{"compound": "Sb (0001)/TaN (10−10) (tungsten carbide type) stack", "method": "r²SCAN+rVV10", "work of separation [J/m²]": 0.46, "work of adhesion (limited to the metal's work of cohesion) [J/m²]": 0.46, "Young–Dupré contact angle [deg]": 59, "interface spacing [Å]": 2.92}